Simulation summary

r2SCAN+rVV10 gives Cu3(AsO4)2 (space group P-1) a cell volume V of 150.2 Å³ and a number of formula units Z of 1.

DFT-PBE predicts that Al2NP (space group R3m) has a volume of the conventional unit cell (hexagonal axes) of 183.6 Å³ and a number of formula units Z of 3.

DFT-r2SCAN gives Zr3AuO (space group Cmcm) a unit cell volume of 350.0 Å³ and a number of formula units Z of 4.

MACE-MPA-0 (machine-learned potential) predicts that Ga3Al2N4Sb (space group Cm) has a unit cell volume of 275.2 Å³ and a number of atoms in the cell of 20.

DFT-HSE06 gives AgCuTl2S4 (space group I-42m) a conventional cell volume of 383.3 Å³ and a number of atoms in the cell of 16.

DFT-PBEsol predicts that CdHg7Zn2Te10 (space group P1) has a unit cell volume of 662.6 Å³ and a number of formula units Z of 1.

MACE-MPA-0 (machine-learned potential) gives ScYAl2O6 (space group I-42m) a volume of the unit cell of 199.0 Å³ and a number of formula units Z of 2.

DFT-r2SCAN predicts that AgAl2OCl5 (space group Pbca) has a volume of the conventional unit cell (Z = 8) of 1821 Å³.